Calculated properties

SrHAsO4·H2O (Pbca, No. 61) by r2SCAN meta-GGA -> unit cell volume (Z = 8) 896.0 Å³
AcCsSeS (P2/m, No. 10) by r2SCAN meta-GGA -> cell volume 297.9 Å³, number of formula units Z 2
Sc2Ba2O5 (Pbam, No. 55) by r2SCAN meta-GGA -> unit cell volume 281.5 Å³, number of formula units Z 2, volume per atom 15.64 Å³
CrPdTe4 (P2/m, No. 10) by r2SCAN+rVV10 -> cell volume 152.8 Å³, number of formula units Z 1, volume per atom 25.46 Å³
NiPt4Fe5 (P4/mmm, No. 123) by HSE06 hybrid DFT -> conventional cell volume 137.7 Å³, number of formula units Z 1, volume per atom 13.77 Å³
SiPb (P63mc, No. 186) by DFT (PBE) -> unit cell volume (Z = 2) 123.6 Å³
Sc2HfN3 (Immm) by BEEF-vdW -> cell volume V 138.6 Å³, number of formula units Z 2
ordered Si0.75Ge0.25 (Cc, No. 9) by GFN1-xTB (tight binding) -> volume of the conventional unit cell (16 atoms) 332.2 Å³
Mg3Ba3Sb2AsH3 (R3, No. 146) by vdW-DF-C09 -> unit cell volume (hexagonal axes) 862.5 Å³, number of formula units Z 3
Lu2O4 (C2/m, No. 12) by r2SCAN meta-GGA -> conventional cell volume (12 atoms) 145.2 Å³
GaIn5As4Sb2 (C222, No. 21) by r2SCAN+rVV10 -> unit cell volume 700.1 Å³, number of atoms in the cell 24
MoSc6O12 (R-3, No. 148) by HSE06 hybrid DFT -> cell volume V (hexagonal axes, Z = 3) 641.2 Å³
MoRu8 (I4/mmm) by DFT (PBEsol) -> unit-cell volume 244.3 Å³, number of formula units Z 2
Ge7Si3 (R3m) by PET-MAD-S 1.6 (machine-learned potential) -> unit cell volume (hexagonal axes) 659.7 Å³, number of formula units Z 3
Ag3Pt (Pm-3m, No. 221) by HSE12s -> unit cell volume 67.63 Å³, number of formula units Z 1
Ni4Co4Mn (I4/mmm, No. 139) by r2SCAN meta-GGA -> unit cell volume (Z = 2) 197.1 Å³, volume per atom 10.95 Å³
Ru2BaGe2 (I4/mmm, No. 139) by r2SCAN meta-GGA -> cell volume (Z = 2) 213.0 Å³
α-divanadium pentoxide (Pmmn, No. 59) by r2SCAN+U -> unit-cell volume (14 atoms) 178.8 Å³
Ir2U3Si4 (C2/m, No. 12) by r2SCAN meta-GGA -> unit-cell volume (Z = 2) 340.7 Å³
Suzuki-type CdNa6Cl8 by r2SCAN meta-GGA -> volume of the conventional unit cell (Z = 4) 1410 Å³
ZnMg5O6 (C2/m, No. 12) by DFT (PBE) -> unit-cell volume 232.4 Å³, number of formula units Z 2, volume per atom 9.683 Å³
HfMo3C2N2 (C2/m) by DFT (PBEsol) -> conventional cell volume (Z = 2) 168.7 Å³
rhombohedral lanthanum gallium oxide (R-3c, No. 167) by SevenNet-l3i5+D3(BJ) (machine-learned potential) -> volume of the conventional unit cell (hexagonal axes) 357.5 Å³, number of atoms in the cell 30
HgCs2O (R3m, No. 160) by r2SCAN+rVV10 -> unit cell volume (hexagonal axes, 12 atoms) 394.0 Å³
CdBeGeO4 (I-4, No. 82) by DFT (PBEsol) -> unit cell volume 168.5 Å³, number of atoms in the cell 14
CdZn3Mg2Se2Te4 (C2, No. 5) by r2SCAN meta-GGA -> cell volume 696.1 Å³, number of formula units Z 2, volume per atom 29.00 Å³
KTaO3 (R-3) by r2SCAN meta-GGA -> unit cell volume (hexagonal axes, Z = 6) 456.3 Å³, volume per atom 15.21 Å³
AuPt6La2 (R-3m, No. 166) by r2SCAN meta-GGA -> volume of the conventional unit cell (hexagonal axes) 1048 Å³, number of atoms in the cell 54, volume per atom 19.41 Å³
Be2Ni (Fddd, No. 70) by DFT (PBE) -> volume of the conventional unit cell 207.6 Å³, number of formula units Z 8
SiXe15N16H16O48F32 (Cm, No. 8) by r2SCAN+D4 -> volume of the unit cell (Z = 2) 3722 Å³
Hg2Cd4S3TeSe2 (Cm, No. 8) by SevenNet-0 (machine-learned potential) -> cell volume (24 atoms) 702.9 Å³
Ba3PbO5 (P-43m) by MS2 -> unit cell volume (Z = 1) 191.8 Å³